Computed values

formula & space group & method & mean Bader charge on strontium atoms [e] & mean Bader charge on platinum atoms [e] & mean Bader charge on gallium atoms [e] & mean Bader charge on aluminum atoms [e] \\
\hline
Sr-Pt-Ga-Al compound Sr2PtGa3Al4 & P-4m2 & r2SCAN & 1.35 & -2.43 & -1.62 & 1.15 \\